crystal  space group  case  theory  remark  result
GeAsS  Pnna  F_S  HSE06  further charges may be stable  transition level above valence band (+1/-1) 1.53 eV; transition level below conduction band (+1/-1) 1.05 eV
monoclinic hafnia  -  (V_O–Mg_Hf) defect complex  r2SCAN  -  transition level above valence band (0/-1) 3.63 eV; transition level above valence band (-1/-2) 4.23 eV
Sr4Hf3SnO12  P-1  V_Sn  r2SCAN with HSE06 band edges  -  transition level above valence band (0/-3) 1.66 eV; transition level below conduction band (0/-3) 4.27 eV; transition level above valence band (-3/-4) 1.87 eV; transition level below conduction band (-3/-4) 4.06 eV
magnesium orthotellurate (Mg3TeO6)  R-3  Mn_Mg  r2SCAN with HSE06 band edges  -  transition level above valence band (+2/+1) 1.61 eV; transition level below conduction band (+2/+1) 3.48 eV; transition level above valence band (+1/0) 2.66 eV; transition level below conduction band (+1/0) 2.44 eV
KBePO4  Pna21  Cl on O's site, site 4a at 0.25 0.04 0.23  r2SCAN with HSE06 band edges  further charges may be stable  transition level above valence band (+1/-1) 4.53 eV; transition level below conduction band (+1/-1) 2.68 eV
Ge3SeS2  P21/m  interstitial H  r2SCAN+rVV10 with HSE06 band edges  -  transition level above valence band (+1/-1) 0.40 eV; transition level below conduction band (+1/-1) 0.50 eV
antifluorite Na2Se  Fm-3m  interstitial Na  DD-RSH-CAM  -  transition level above valence band (+1/0) 4.21 eV; transition level below conduction band (+1/0) 0.09 eV
α-boron suboxide  -  C_O  DD-RSH-CAM  further charges may be stable  transition level above valence band (0/-1) 2.39 eV; transition level below conduction band (0/-1) 0.75 eV